Calculated properties

compound, space group, case, functional, result
Ni9GaB8, #63, -, r²SCAN, boron 2p occupation number per atom 2.7; centroid of the occupied B 2p PDOS (EF = 0) -6.03 eV
Ba2BiInSe5, #36, "point defect H_{i}, at the chemical potential limit most favorable to the defect", r2SCAN+rVV10 with HSE06 band edges, formation energy in the +1 charge state with the Fermi level at the valence band maximum 0.46 eV; formation energy in the -1 charge state with the Fermi level at the valence band maximum 3.25 eV